| formula | symmetry | method | alloy formation enthalpy from the I4/mmm parent compounds Cs₂MgBr₄ and Cs₂MgI₄ [meV atom⁻¹] |
|---|---|---|---|
| orthorhombic MgCs₂I₃Br | #71 | vdW-DF-C09 | -9.777 |